First-principles data

When Fe₆CoRh intermetallic (Cmmm) is calculated with r²SCAN, the ħω_p is 5.38 eV, the r.m.s. Fermi speed is 6.51 ×10⁵ m/s, the electrical resistivity times electron MFP is 12.8 ×10⁻¹⁶ Ω m², the lowest plasma frequency ω_p is 5.11 eV, the ω_p,max is 5.63 eV and the electrical resistivity times electron mean free path (ρ·λ) for transport along the best axis is 11.5 ×10⁻¹⁶ Ω m².